First-principles data

compound & space group & theory & remark & result \\
\hline
rhombohedral zinc zirconate & R3c & r2SCAN & - & magnetic moment 0.00 μB/formula unit \\
tetragonal WCo$_8$ & I4/mmm & r2SCAN & - & magnetic moment 12.52 μB/formula unit \\
tetragonal BeAl$_2$SnAs$_4$ & I$\bar{4}$2m & r2SCAN+rVV10 & - & total magnetic moment 0.00 μB per formula unit \\
RbK2TiCl6 & R-3 & HISS & another spin order may be lower & total spin moment 1.0 μB per formula unit \\
CuP2MoSe6 & C2/m & r2SCAN+rVV10 & - & magnetic moment 0.41 μB per formula unit \\
tetragonal TiAu$_2$Cu & P4mm & LDA & - & magnetic moment 0.30 μB/formula unit \\
monoclinic germanium phosphide & - & r2SCAN+D4 & - & total spin moment 0.00 μB/formula unit \\
tetragonal Fe$_2$PtPdNi$_2$ & P4/mmm & v2-sregTM & another spin order may be lower & net magnetic moment 7.70 μB per formula unit \\